Simulation summary

hexagonal Ti3Te4 (titanium telluride) (P63/m, no. 176), (11-20) surface plane by r²SCAN → electron work function 4.70 eV
triclinic Zr2Mo3O10 (zirconium molybdenum oxide) (P-1, no. 2) by r²SCAN → density ρ 6.06 g/cm³, atomization energy per atom 6.49 eV atom⁻¹, N(E_F) 0.11 per eV per atom
monoclinic LiYSiO4 (P21/c, no. 14), conduction-band electrons by HSE06 + spin-orbit coupling → largest ratio of power factor to scattering time at room temperature 3.1 ×10¹⁰ W/(m K² s), largest ratio of power factor to scattering time at 600 K 8.5 ×10¹⁰ W/(m K² s), largest ratio of power factor to scattering time at 900 K 14 ×10¹⁰ W/(m K² s)
Ti2NbPd8 (C2/m) by r²SCAN → free-carrier plasma energy without interband screening 2.94 eV, minimum Drude plasma frequency over polarization directions 2.34 eV, energy of the lowest-lying plasmon 9.78 eV, total solar absorptance of an opaque surface 42 %, visible light transmittance of a 10 nm film 15 %, spectral extent of optical hyperbolicity 0.00 eV
monoclinic CsBaCuF6 (cesium barium copper fluoride) (C2/m, no. 12) by r2SCAN shifted to the HSE06 gap → static index of refraction (electronic only) 1.56, optical dielectric constant 2.43, real part of the complex refractive index at 589 nm 1.59, long-wavelength refractive-index anisotropy 0.079, Δn(589 nm) 0.094, Abbe's number 18
rhombohedral Ge2SiN4 (R3m, no. 160) by GLLB-SC → calculated bandgap energy 3.77 eV
tetragonal intermetallic Ru2Al3(110) slab (I4/mmm, no. 139), 8.7 Å thick film by PBEsol → N(E) within ~0.2 eV of E_F 0.562 states/eV per atom
tetragonal BaCaCuGaO3Se (P4/nmm, no. 129) by HSE06+D3 → formation enthalpy -2.17 eV atom⁻¹
intermetallic ZrNb2Mo2, (001)-oriented slab, film thickness ~9 Å, plane indexed on the ordered lattice by v2-sregTM → electron work function 4.55 eV
trigonal intermetallic Ir2Rh3Ag (P3m1, no. 156), [0001] axis strained uniaxially by -1.5% by r²SCAN → V/N 14.4 Å³ per atom
tetragonal intermetallic TaFeNi14 (P4/mmm, no. 123) by r²SCAN → Ta-site V_zz -4.62 ×10²¹ V/m², asymmetry parameter of the electric field gradient at Ta 0.00, Ta quadrupolar coupling constant C_Q (absolute value) 354 MHz, maximum tantalum nuclear quadrupole resonance (NQR) frequency 76.0 MHz, Fe-site V_zz -0.82 ×10²¹ V/m², asymmetry parameter of the electric field gradient at Fe 0.00
rhombohedral Zn2P2Se6 (R-3, no. 148), conduction-band electrons by r2SCAN + spin-orbit coupling → highest power factor normalised by the relaxation time at room temperature with a Seebeck coefficient of magnitude no less than 100 microvolts per K 2.5 ×10¹⁰ W/(m K² s), highest power factor normalised by the relaxation time at 600 K with a Seebeck coefficient of magnitude no less than 100 microvolts per K 30 ×10¹⁰ W/(m K² s)
monoclinic KTlSiS3 (C2/m, no. 12) by r2SCAN+rVV10 → effective electron mass in the b direction 0.79 m0, effective electron mass at 6° to the [10−1] direction 0.85 m0, effective electron mass at 15° to the [101] direction 2.6 m0
YPt8As2 (C2/m) by r²SCAN → net magnetization 0.00 μB per atom
Zr2NiRuBi2 (I-42d) by r²SCAN → calculated E_g^dir (with SOC) 0.78 eV
orthorhombic intermetallic La2MgGa3 (Fmmm, no. 69) by r²SCAN → density ρ 5.68 g/cm³